Computed values

Formula	Symmetry	Theory	Result
Al4InP3Sb2	#8	r2SCAN	cell volume 496.5 Å³; number of formula units Z 2
A15 W	-	r2SCAN+SOC	cell volume (8 atoms) 129.3 Å³
Ga2GeTe	#122	HSEsol	cell volume (16 atoms) 414.4 Å³
rubidium lithium nitride (RbLiN2)	#47	r2SCAN	cell volume (4 atoms) 80.60 Å³
TiCrIr6	P-6m2	PBEsol	cell volume (Z = 1) 109.6 Å³
2H-CuAlO2	#194	PBEsol	cell volume 79.39 Å³; number of formula units Z 2
In3YSb2Se6	Cm	HSE06	cell volume (24 atoms) 710.0 Å³
CuAl	P4/mmm	PBEsol	cell volume 26.02 Å³; number of atoms in the cell 2; volume per atom 13.01 Å³